Calculated properties

Crystal	Space group	Method	Result
Sn8Au5Pd	I-4	r²SCAN	unit cell volume 644.0 Å³; number of formula units Z 2; volume per atom 23.00 Å³
AuMoTi2	Fm-3m	LDA	unit cell volume (16 atoms) 245.4 Å³
indium phosphide	P4_2/mnm	Vashishta (force field)	volume of the conventional unit cell (8 atoms) 220.5 Å³
CoMg2O3	P-3m1	MACE-MPA-0 (machine-learned potential)	unit cell volume (Z = 1) 59.26 Å³